Computed values

Crystal, Method, Relative energy of the ZrBeSi-type form [meV per atom]
half-Heusler YPdSb, r²SCAN, 112